DFT results

KLaTiO4 (P4/nmm)
functional: DFT (PBE)
unit-cell volume: 203.6 Å³
number of atoms in the cell: 14
volume per atom: 14.54 Å³

LaPdRh3Hg (R3m, No. 160)
functional: DFT (PBEsol)
volume of the unit cell (hexagonal axes, Z = 3): 316.8 Å³

HgCd7S6Te2 (P3m1)
functional: Stillinger-Weber (force field)
conventional cell volume: 430.5 Å³
number of formula units Z: 1

Y6P3TeS2 (C2/m, No. 12)
functional: PET-OMAD-S (machine-learned potential)
unit cell volume: 538.8 Å³
number of formula units Z: 2

Na4BaP2 (R-3m, No. 166)
functional: DFT (PBEsol)
cell volume (hexagonal axes, Z = 3): 520.5 Å³

Lu2BeS4 (Pnma, No. 62)
functional: r2SCAN meta-GGA
unit cell volume: 600.0 Å³
number of formula units Z: 4

TaAgAl (I4mm, No. 107)
functional: SOGGA
conventional cell volume: 97.19 Å³
number of formula units Z: 2

potassium metavanadate (KVO3) (Amm2, No. 38)
functional: r2SCAN meta-GGA
unit cell volume (10 atoms): 139.8 Å³

Zn3BeSe4 (I-42m, No. 121)
functional: DFT-LDA
cell volume: 322.4 Å³
number of formula units Z: 2

IrCo2Pt (C2/m, No. 12)
functional: DFT (PBEsol)
conventional cell volume: 102.4 Å³
number of formula units Z: 2

Ir5Sn6Bi (I4mm, No. 107)
functional: r2SCAN meta-GGA
unit-cell volume (Z = 2): 487.7 Å³

Ba2InSbSe5 (Cmc21)
functional: PBE+D3
unit cell volume: 1062 Å³
number of atoms in the cell: 36
volume per atom: 29.50 Å³

B20 chromium monosilicide
functional: DFT (PBEsol)
volume of the unit cell (Z = 4): 94.03 Å³

V2TaWGe8 (P-1, No. 2)
functional: r2SCAN meta-GGA
unit cell volume: 180.5 Å³
number of atoms in the cell: 12
volume per atom: 15.04 Å³

GaSn15O32 (Fmmm)
functional: B3LYP
volume of the conventional unit cell: 2354 Å³
number of atoms in the cell: 192

CuFe2O4 (I-4)
functional: r2SCAN meta-GGA
cell volume: 182.0 Å³
number of formula units Z: 2